First-principles data

Crystal	Symmetry	Method	Result
rhombohedral ordered AlP0.2As0.8	No. 166	PET-MAD-S 1.6 (machine-learned potential)	unit cell volume (hexagonal axes) 536.1 Å³; number of atoms in the cell 30
D022 Al3V	-	DFT (LDA)	unit cell volume (8 atoms) 112.1 Å³
La4PbAsTe2	P2/m	DFT (PBEsol)	unit cell volume (8 atoms) 258.5 Å³
Cu2ZnO3	F222	r²SCAN+U	unit cell volume (24 atoms) 267.4 Å³